Computed values

Crystal, Symmetry, System, Theory, Remark, Result, experiment
Y5In2As, I4/mcm, -, r2SCAN, -, D(E_F) 0.62 per eV per atom, -
LaIr2Si, I41/amd, -, r2SCAN, -, main component V_zz of the EFG tensor at La -5.07 ×10²¹ V/m²; La NQCC (absolute value) 25.2 MHz; highest La NQR frequency 5.34 MHz; main component V_zz of the EFG tensor at Si -1.99 ×10²¹ V/m²; EFG asymmetry (Si) 0.14, -
SmSc2Pd3, P4/mmm, -, MACE-MPA-0 (machine-learned potential), -, bulk modulus 88 GPa, -
Pt4Ag5, No. 8, -, r2SCAN, -, first-neighbor distance r(Pt–Pt) 2.76 Å; first-neighbor distance r(Ag–Ag) 2.78 Å; Pt–Ag nearest-neighbor distance 2.80 Å, -
CuBSeS, Cc, electrons, HSE06 + SOC, -, thermopower at 900 K for a doping level of 1e+18 cm⁻³ -547 uV/K; thermopower at 900 K for a doping level of 1e+19 cm⁻³ -352 uV/K; thermopower at 900 K for a doping level of 1e+20 cm⁻³ -185 uV/K; thermopower at 900 K for a doping level of 1e+21 cm⁻³ -94 uV/K, -
Zr2Pd2AlSb, I-42d, -, HSE06, -, calculated direct band gap 0.81 eV; calculated E_g (with SOC) 0.78 eV; calculated min. direct gap (incl. SOC) 0.78 eV, -
Hf3ZrO8, P-1, "Al on Hf's site, site 2i at 0.22 0.21 0.98", r2SCAN with HSE06 band edges, -, ZPL of the conduction-band-to-defect transition (initial charge state 0) 4.40 eV; reorganisation energy λ for electron capture by a centre of charge 0 1.22 eV; mean energy of the phonons coupled to electron capture by a center of charge 0 53 meV; lower bound on the Huang–Rhys factor S for electron capture in charge state 0 23.2; classical barrier for nonradiative electron capture in the 0 charge state 2.06 eV; luminescence band maximum for radiative capture of an electron by the defect with charge 0 3.17 eV, -
In2SnAs3, Imm2, -, r2SCAN+rVV10, -, visible transmittance T_vis at a film thickness of 10 nm 40 %; hyperbolic bandwidth 0.44 eV; average interband contribution to Im(ε) in the 800–2500 nm range 4.5, -
Y3Fe2Si4, C2/m, -, r2SCAN, -, shear modulus 65.9 GPa; tensile modulus 162 GPa; lateral contraction ratio ν 0.23; volumetric mass density 4.96 g/cc; bulk modulus 97.9 GPa; universal anisotropy factor A_U 0.32, -
amorphous S73Te22Sb5, -, -, r2SCAN+rVV10, a learned potential made the glass, specific mass 3.34 g/cc, -
MgGeBi2, No. 122, -, PBEsol, -, lowest zone-centre optic mode frequency (negative when imaginary) 10.53 1/cm, -
AgScSe2, No. 156, non-spin-polarized, r2SCAN+rVV10, -, volumetric mass density 5.50 g/cc; E_coh 4.44 eV/atom, "AgScSe2 (orthorhombic, AgErSe2 type, P212121): density = 5.33 g/cm³ (X-ray density)"